Computed values

With DFT-r2SCAN, we obtain for Pt$_{2}$SnGe$_{2}$ (space group C2/m, No. 12) a CIELAB lightness L* of 78, a CIELAB a* of -1, a CIELAB yellow-blue coordinate b* of 1 and a C* of 2.